## orthorhombic Mo3Ti5 (Pmm2)
OFR2 results
cell volume (Z = 1): 128.8 Å³
volume per atom: 16.10 Å³

## Cs2NaCrI6 (P-3m1)
r2SCAN+rVV10 results
cell volume (10 atoms): 405.2 Å³

## tetragonal CaLi2SiO4 (I-42m)
r²SCAN results
cell volume (16 atoms): 163.4 Å³

## Au2HgGeS4 (I-42m)
HSE results
cell volume: 364.2 Å³
number of formula units Z: 2

## ZrTi2MoGe2 (P4mm)
GGA-PBEsol results
cell volume: 97.40 Å³
number of atoms in the cell: 6

## trigonal ordered In0.75Ga0.25Se (P3m1)
PET-OMat-S+D3(BJ) (machine-learned potential) results
cell volume: 224.3 Å³
number of atoms in the cell: 8

## hexagonal ZnAuY (P-62m)
r²SCAN results
cell volume (9 atoms): 185.0 Å³

## monoclinic Sn8SSe4Te3 (Pm)
r2SCAN+rVV10 results
cell volume: 463.5 Å³
number of formula units Z: 1

## monoclinic CuNi7Ge4 (Pm)
r²SCAN results
cell volume (12 atoms): 140.2 Å³
volume per atom: 11.68 Å³

## tetragonal Cu2SrSiS4 (I-42m)
HSE06+D3 results
cell volume: 301.8 Å³
number of atoms in the cell: 16
volume per atom: 18.86 Å³

## monoclinic GaScO3 (C2/m)
MACE-MPA-0 (machine-learned potential) results
cell volume: 242.7 Å³
number of formula units Z: 4
volume per atom: 12.13 Å³

## orthorhombic SnAlSc4N (Cmcm)
r²SCAN results
cell volume: 561.7 Å³
number of formula units Z: 4
volume per atom: 20.06 Å³

## tetragonal Al2BiLaO6 (P42/mcm)
r²SCAN results
cell volume (Z = 2): 215.9 Å³
volume per atom: 10.79 Å³

## hexagonal Pd3CsB (P6/mmm)
r²SCAN results
cell volume: 217.5 Å³
number of atoms in the cell: 10

## orthorhombic Nb3GeN (Cmcm)
r²SCAN results
cell volume: 289.6 Å³
number of formula units Z: 4

## orthorhombic IrCoRu2Mo2Si6 (Fmm2)
r²SCAN results
cell volume (Z = 4): 726.3 Å³